Simulation summary

MnFeCoPt (I4̄m2)
functional: DFT-PBEsol
remark: not the ground state
total spin moment per formula unit: 3.91 μB